First-principles data

r2SCAN predicts that double perovskite Ba2MgUO6 has a distance to the next conduction band of 0.83 eV, a hole mass of 4.8 m_e, a hole density of states mass of 20 m_e, an effective density of valence states at 300 K of 2.2e+21 per cm³ and a distance to the next valence band of 0.00 eV.